Pt8Si (space group No. 139) was studied in DFT-PBEsol, where its volume of the conventional unit cell equals 265.1 Å³ and its number of atoms in the cell equals 18.
Within DFT-PBEsol, Pb2SeTe (space group No. 26) is found to have a conventional cell volume of 250.3 Å³ and a number of formula units Z of 2.
MgZn2S2Se (space group No. 156) was studied in DFT-PBEsol, where its unit cell volume equals 128.1 Å³, its number of formula units Z equals 1 and its volume per atom equals 21.36 Å³.
Within DFT-r2SCAN, AgAuSSe (space group R3m) is found to have a conventional cell volume (hexagonal axes) of 286.5 Å³, a number of formula units Z of 3 and a volume per atom of 23.87 Å³.
Within DFT-r2SCAN, Hf2SiGeO8 (space group I-4m2) is found to have a unit cell volume of 266.6 Å³ and a number of formula units Z of 2.
Sc3ZnB5 (space group No. 63) was studied in DFT-r2SCAN, where its volume of the unit cell equals 400.3 Å³ and its number of formula units Z equals 4.
Within GFN1-xTB (tight binding), Nb7V (space group No. 10) is found to have a volume of the unit cell of 140.9 Å³ and a number of formula units Z of 1.
SnZnSe2 (space group No. 156) was studied in r2SCAN+D3(BJ), where its cell volume V equals 218.8 Å³, its number of formula units Z equals 2 and its volume per atom equals 27.34 Å³.
SnSiGeO6 (space group No. 1) was studied in DFT-r2SCAN, where its unit-cell volume (Z = 1) equals 129.2 Å³ and its volume per atom equals 14.35 Å³.
Be2TaVC2 (space group No. 187) was studied in DFT-PBEsol, where its cell volume (Z = 1) equals 51.33 Å³.
EuWO4 (space group No. 88) was studied in BLYP, where its unit cell volume equals 365.3 Å³, its number of atoms in the cell equals 24 and its volume per atom equals 15.22 Å³.
Within DFT-r2SCAN, Sc3CoSb2 (space group Pnma) is found to have a unit cell volume (24 atoms) of 510.7 Å³.
WTi3N4 (space group P3m1) was studied in PET-OMat-S (machine-learned potential), where its volume of the unit cell (Z = 1) equals 97.56 Å³.
CaMg2CdSe4 (space group No. 139) was studied in DFT (LDA), where its volume of the conventional unit cell (16 atoms) equals 344.2 Å³ and its volume per atom equals 21.51 Å³.
Within CHGNet 0.3.0 (machine-learned potential), Ga2SbAs (space group No. 65) is found to have a cell volume V of 447.3 Å³ and a number of formula units Z of 4.
Within DFT-PBEsol, alpha-Al is found to have a unit cell volume of 64.32 Å³, a number of atoms in the cell of 4 and a volume per atom of 16.08 Å³.
m-GaTe was studied in vdW-DF3-opt2, where its unit-cell volume (24 atoms) equals 728.6 Å³.
Within DFT (LDA), Ge5Se4Te (space group I4/mmm) is found to have a cell volume V of 439.8 Å³ and a number of formula units Z of 2.
Ca2AlTaO6 (space group No. 225) was studied in DFT (LDA), where its cell volume (40 atoms) equals 439.0 Å³.
Within r2SCAN+rVV10, ScPt2In2 (space group No. 59) is found to have a unit cell volume of 199.0 Å³, a number of atoms in the cell of 10 and a volume per atom of 19.90 Å³.
Within DFT-r2SCAN, Li2Ca2IF5 (space group P4/nmm) is found to have a unit-cell volume (20 atoms) of 296.6 Å³.
Within r2SCAN+SOC, Nb6MoSn (space group Pm-3) is found to have a conventional cell volume of 144.8 Å³ and a number of atoms in the cell of 8.
Within PET-MAD-S 1.6 (machine-learned potential), Cs2Ag2TiS4 (space group No. 21) is found to have a unit cell volume (18 atoms) of 507.7 Å³.
Ca2InGa2Si3O12F (space group No. 11) was studied in DFT-r2SCAN, where its unit cell volume equals 486.8 Å³, its number of atoms in the cell equals 42 and its volume per atom equals 11.59 Å³.
Within GFN1-xTB (tight binding), θ-Ni2Si (space group P63/mmc) is found to have a unit cell volume of 76.17 Å³ and a number of formula units Z of 2.
Within DFT-r2SCAN, MnCo5Ga2 (space group No. 123) is found to have a cell volume (8 atoms) of 92.96 Å³.
Within DFT-PBEsol, YbIn2O4 (space group No. 12) (remark: doubtful: it relaxed to a cell whose proportions differ from the given one's by over 8%) is found to have a conventional cell volume of 201.0 Å³ and a number of formula units Z of 2.
Within DFT-PBEsol, ordered ZrIn0.5Al0.5 (space group No. 139) is found to have a conventional cell volume (8 atoms) of 160.3 Å³ and a volume per atom of 20.03 Å³.
Within DFT-HSE06, Cd2Mg4S5Se (space group P3m1) is found to have a unit-cell volume of 289.8 Å³ and a number of atoms in the cell of 12.
Within PET-OMat-S (machine-learned potential), HfMoCN (space group No. 6) is found to have a unit-cell volume (12 atoms) of 143.0 Å³.
Y2Hf2Ir3 (space group No. 166) was studied in DFT-PBEsol, where its unit cell volume (hexagonal axes) equals 429.0 Å³, its number of atoms in the cell equals 21 and its volume per atom equals 20.43 Å³.
NbTe2 (space group No. 160) was studied in optB88-vdW, where its unit cell volume (hexagonal axes, 9 atoms) equals 257.4 Å³.